According to r²SCAN, V(Pt) (q = 0) (5-fold site) in Ba₂Pt₃AgSn₄ (space group P4̄m2) (30-atom cell) has a mean outward NN displacement Δr around the defect of 0.057 Å and a greatest distance moved by any host atom of 0.363 Å.
At the r²SCAN level, V(In) (q = 0) (site 1 of 3) in ordered In₀.₃₇₅Ga₀.₆₂₅P₀.₈₇₅As₀.₁₂₅ (space group Pmm2) (32-atom cell) shows a mean outward NN displacement Δr around the defect of -0.167 Å and a greatest distance moved by any host atom of 0.180 Å.
According to r2SCAN+rVV10, V(Te) (q = 0) (3-fold site) in Sn₂Te₃ (space group R3̄m) (35-atom cell) has a mean outward NN displacement Δr around the defect of 0.023 Å and a greatest distance moved by any host atom of 0.136 Å.
At the r²SCAN level, a neutral Cu-on-Cd antisite in Cu2CdGeS4 (space group I-42m) (32-atom cell) shows a mean outward NN displacement Δr around the defect of -0.184 Å and a greatest distance moved by any host atom of 0.188 Å.
According to r²SCAN, V(Cd) (q = 0) (next to 1 O) in Cd₂OS (space group P3m1) (36-atom cell) (remark: doubtful: the result may have an error that comes from the set-up or the analysis) has a mean outward NN displacement Δr around the defect of 0.204 Å.
At the r²SCAN level, P(Co) (q = 0) in SrCo₂GeP (space group I4mm) (25-atom cell) shows a mean outward NN displacement Δr around the defect of 0.069 Å and a greatest distance moved by any host atom of 0.470 Å.
At the r²SCAN level, Ca(Ba) (q = 0) in ordered Ba₀.₂₅Sr₀.₅Ca₀.₂₅Se (space group P2/m) (32-atom cell) shows a mean outward NN displacement Δr around the defect of -0.144 Å and a greatest distance moved by any host atom of 0.150 Å.
At the r²SCAN level, neutral antisite vanadium on the Ir sublattice in TiV₂Ir (space group P4₂/mmc) (32-atom cell) shows a mean outward NN displacement Δr around the defect of -0.008 Å and a greatest distance moved by any host atom of 0.031 Å.
According to r²SCAN, V(Hf) (q = 0) (site 5 of 5) in Hf₁₂TiAl₃ (space group P4/mmm) (32-atom cell) has a mean outward NN displacement Δr around the defect of -0.011 Å and a greatest distance moved by any host atom of 0.042 Å.
At the PBEsol level, a neutral Pd-on-Si antisite (next to 4 Co, 4 Pd and 1 Pt) in Co2PtPdSi2 (space group P4mm) (24-atom cell) shows a mean outward NN displacement Δr around the defect of 0.098 Å and a greatest distance moved by any host atom of 0.335 Å.
According to PBEsol, a neutral Fe-on-Mn antisite in MnFeCo2Ni4 (space group P4mm) (32-atom cell) has a mean outward NN displacement Δr around the defect of -0.011 Å and a greatest distance moved by any host atom of 0.015 Å.
At the PBEsol level, a neutral Ge vacancy (site 3 of 4) in Y3Mn2Ge7 (space group P2/m) (24-atom cell) shows a mean outward NN displacement Δr around the defect of -0.051 Å and a greatest distance moved by any host atom of 0.082 Å.
At the r2SCAN+D3(BJ) level, a neutral V vacancy (next to 1 S and 5 Se) in Mo2V2S5Se3 (space group Pm) (24-atom cell) (remark: doubtful: the cell, or its vacuum, may be too small for this result) shows a mean outward NN displacement Δr around the defect of 0.145 Å and a greatest distance moved by any host atom of 0.562 Å.
According to r²SCAN, V(Pd) (q = 0) (next to 2 Ni and 10 Pd) in Pd₇Ni (space group Fm3̄m) (32-atom cell) has a mean outward NN displacement Δr around the defect of -0.045 Å and a greatest distance moved by any host atom of 0.058 Å.
At the r²SCAN level, V(P) (q = 0) (site 2 of 3) in In₃P₂As (space group C2) (36-atom cell) shows a mean outward NN displacement Δr around the defect of -0.280 Å and a greatest distance moved by any host atom of 0.461 Å.
At the r²SCAN level, a neutral Pt vacancy (site 1 of 4) in Hf2Pt9Ga (space group P4/mmm) (24-atom cell) shows a mean outward NN displacement Δr around the defect of -0.035 Å and a greatest distance moved by any host atom of 0.066 Å.